DFT results

Crystal, Symmetry, Method, Remark, Result
Ca3Al4Cd2, P-62m, MACE-MPA-0 (machine-learned potential), -, volume of the conventional unit cell (9 atoms) 213.3 Å³; volume per atom 23.71 Å³
calcite CaCO3, R-3c, "PBEsol, at 300 K with vibrations, on the crystal relaxed again in that", -, volume of the conventional unit cell (hexagonal axes) 368.7 Å³; number of formula units Z 6
TlCO2H, Pnna, hybrid DFT (HSE06), -, volume of the conventional unit cell (20 atoms) 351.5 Å³
LiOH, Cmcm, PBE+D3(BJ), -, volume of the conventional unit cell (Z = 4) 89.04 Å³
Al₃Ir₂Ti, "P-3m1, no. 164", MACE-MPA-0 (machine-learned potential), -, volume of the conventional unit cell 89.92 Å³; number of atoms in the cell 6; volume per atom 14.99 Å³
SnZrBa₂O₆, "P4/mmm, no. 123", SevenNet-0 (machine-learned potential), -, volume of the conventional unit cell (Z = 1) 150.4 Å³
CoGa2, P4/mmm, DFT (PBEsol), -, volume of the conventional unit cell (Z = 1) 43.46 Å³
SnI2O6F2, P21, r2SCAN+D3(BJ), -, volume of the conventional unit cell (Z = 2) 322.4 Å³; volume per atom 14.65 Å³
ZrTiO₄ (zirconium titanate), "P2₁2₁2, no. 18", DFT (r2SCAN), -, volume of the conventional unit cell 136.4 Å³; number of atoms in the cell 12
Co2(AsO4)Cl, P21/m, DFT (r2SCAN), -, volume of the conventional unit cell 222.6 Å³; number of formula units Z 2; volume per atom 13.91 Å³
CdAs, "Pbca, no. 61", PET-OMat-S (machine-learned potential), -, volume of the conventional unit cell 397.9 Å³; number of atoms in the cell 16; volume per atom 24.87 Å³
VGaC₂, "P6₃mc, no. 186", SevenNet-l3i5 (machine-learned potential), -, volume of the conventional unit cell (8 atoms) 96.94 Å³; volume per atom 12.12 Å³
Al₁₂Ir₁₃Si₁₆, "Pm-3m, no. 221", DFT (PBEsol), -, volume of the conventional unit cell 612.1 Å³; number of atoms in the cell 41
AlLi₈, "I4/mmm, no. 139", SevenNet-l3i5 (machine-learned potential), doubtful: it relaxed to a cell whose proportions differ from the given one's by over 8%, volume of the conventional unit cell (Z = 2) 329.4 Å³
IrCuAl4, Cmmm, DFT (PBE), -, volume of the conventional unit cell (Z = 2) 202.8 Å³; volume per atom 16.90 Å³
hexagonal tungsten mononitride, "P-6m2, no. 187", MACE-MPA-0 (machine-learned potential), -, volume of the conventional unit cell (Z = 1) 19.67 Å³
LaGeSb, "Cmcm, no. 63", r2SCAN+rVV10, -, volume of the conventional unit cell 324.1 Å³; number of formula units Z 4
La3GeN, Pm-3m, DFT (r2SCAN), -, volume of the conventional unit cell 126.8 Å³; number of atoms in the cell 5
CuRhAs, "P4/nmm, no. 129", DFT (r2SCAN), -, volume of the conventional unit cell 83.76 Å³; number of atoms in the cell 6; volume per atom 13.96 Å³
CuCo₅Ti₆, "Immm, no. 71", DFT (r2SCAN), -, volume of the conventional unit cell 325.0 Å³; number of formula units Z 2
NaBiW₂O₈ (sodium bismuth tungstate), "I-4, no. 82", r2SCAN+rVV10, -, volume of the conventional unit cell (Z = 2) 311.8 Å³
Pt₄K₂SeS₅, "Cm, no. 8", PET-OMat-S (machine-learned potential), -, volume of the conventional unit cell 585.7 Å³; number of formula units Z 2
In₄P₂AsSb, "I-4, no. 82", rSCAN, -, volume of the conventional unit cell 454.1 Å³; number of atoms in the cell 16; volume per atom 28.38 Å³
NpNa₂RbI₆, "R3, no. 146", r2SCAN+U, -, volume of the conventional unit cell (hexagonal axes) 1328 Å³; number of formula units Z 3
YPtSn, P-6m2, DFT (r2SCAN), -, volume of the conventional unit cell 132.9 Å³; number of atoms in the cell 6
SnCl₄ (tin(IV) chloride), "P2/c, no. 13", PBE+D3(BJ), doubtful, volume of the conventional unit cell (10 atoms) 272.1 Å³
Ti2Au2InGa3, Fmmm, DFT (r2SCAN), -, volume of the conventional unit cell 536.4 Å³; number of formula units Z 4
X2-type Dy₂SiO₅, -, PBE0, -, volume of the conventional unit cell 858.9 Å³; number of formula units Z 8
Zn₄S₃O, "Pm-3m, no. 221", PET-OMAD-S (machine-learned potential), -, volume of the conventional unit cell (Z = 1) 115.2 Å³; volume per atom 14.40 Å³
Ni₃Hf₃Sb₄, "Amm2, no. 38", r2SCAN+rVV10, -, volume of the conventional unit cell (20 atoms) 421.0 Å³
AsGaO2S, P4mm, MACE-MPA-0 (machine-learned potential), -, volume of the conventional unit cell (5 atoms) 72.10 Å³; volume per atom 14.42 Å³
Ir3Si, I4/mcm, DFT (PBEsol), -, volume of the conventional unit cell (Z = 4) 218.0 Å³; volume per atom 13.62 Å³